Calculated properties

We ran r2SCANh on Hg2MgSe3 (Cc, no. 9) and found that its magnetic moment per atom is 0.00 μB per atom.
We ran HSE06 on Mn4SrF12 (Im-3m, no. 229) and found that its theoretical band gap Eg is 0.00 eV.
When a HfMgAs2(11-20) slab (R-3m, no. 166) (11.4 Å thick film) is calculated with r²SCAN, the conduction band minimum below the vacuum level is 4.31 eV.
When the PbZrxGe1−xO3 (x = 0.25)/BaSnxTi1−xO3 (x = 0.25) heterojunction, pseudomorphic on BaSn0.25Ti0.75O3(001) is calculated with a dielectric-dependent hybrid+SOC, the valence-band offset (PbZr0.25Ge0.75O3 minus BaSn0.25Ti0.75O3) is 0.906 eV, the theoretical band gap of PbZr0.25Ge0.75O3 is 2.934 eV and the theoretical band gap of BaSn0.25Ti0.75O3 is 3.471 eV.
When hole transport in ZnSrSi (P6_3/mmc, no. 194) is calculated with r2SCAN+SOC (remark: The undoped crystal's own electrons and holes change the coefficient by 10 μV/K or more up to 10²⁰ per cm³ at 300 K, up to 10²⁰ at 600 K and up to 10²¹ at 900 K, and the second set's often at heavier doping and lower temperature too. Those values, of which some even have their sign reversed, hang on the overlap, and on giving electrons and holes the same relaxation time. r2SCAN can close a real gap. HSE06 gives these bands no gap), the S (900 K, doping 1e+21 cm⁻³) is 33 uV/K.
We ran the study of a defect (r2SCAN+rVV10, against HSE06's band edges) on the Mg self-interstitial in SnMgCu2Te4 (I-42m, no. 121) and found that its E_f(defect) at EF = (EV + EC)/2 for the most favorable chemical potentials is 2.01 eV and its interstitial formation energy at mid-gap (elemental reference) is 0.17 eV.
When BaSbS2F (P2_1/c, no. 14) is calculated with r2SCAN+D3(BJ)-ATM, the enthalpy of formation is -2.04 eV/atom.
When K2ThCl8 (C2/m) is calculated with r2SCAN+rVV10, the average volume of potassium atoms by Bader partitioning is 21.3 Å^3, the average volume of thorium atoms by Bader partitioning is 20.1 Å^3 and the average volume of chlorine atoms by Bader partitioning is 34.2 Å^3.